Simulation summary

With PBEsol, at 300 K with vibrations, on the crystal relaxed again in that, we obtain for srebrodolskite (Ca$_{2}$Fe$_{2}$O$_{5}$) a unit-cell volume (36 atoms) of 439.6 Å³ and a volume per atom of 12.21 Å³.
Calculations on Hf$_{2}$InC MAX phase with r²SCAN yield a unit-cell volume of 140.8 Å³ and a number of atoms in the cell of 8.
Calculations on Mn$_{3}$Co$_{3}$Pt$_{2}$ (space group P$\bar{4}$m2) with GGA-PBE yield a unit-cell volume of 104.0 Å³ and a number of formula units Z of 1.
Calculations on InB$_{4}$As$_{5}$ (space group R3m) with GFN1-xTB (tight binding) yield a unit-cell volume (hexagonal axes, 30 atoms) of 446.5 Å³ and a volume per atom of 14.88 Å³.
Calculations on Rb2SBr6 (space group Fm-3m) with r2SCAN+rVV10 yield a unit-cell volume of 1102 Å³ and a number of formula units Z of 4.
Calculations on C$_{20}$H$_{16}$Br$_{2}$ (space group P$\bar{1}$) with rVV10 yield a unit-cell volume (Z = 1) of 388.7 Å³ and a volume per atom of 10.23 Å³.
Calculations on GeSe (space group R-3m) with r2SCAN+rVV10 yield a unit-cell volume (hexagonal axes) of 284.8 Å³ and a number of formula units Z of 6.
With r²SCAN, we obtain for KBeN (space group Cmce) a unit-cell volume (Z = 8) of 325.0 Å³.
With GGA-PBEsol, we obtain for LaI$_{3}$ (space group Cmcm) a unit-cell volume (Z = 4) of 614.7 Å³.
Calculations on monoclinic MoO2 (space group P21/c) with GGA-PBEsol yield a unit-cell volume of 130.1 Å³, a number of atoms in the cell of 12 and a volume per atom of 10.84 Å³.
Calculations on Rb$_{3}$Co$_{4}$O$_{8}$ (space group P1) with r2SCAN+U yield a unit-cell volume (Z = 1) of 256.4 Å³ and a volume per atom of 17.09 Å³.
With GGA-PBEsol, we obtain for MgAl$_{2}$ (space group P$\bar{3}$m1) a unit-cell volume (Z = 2) of 109.0 Å³.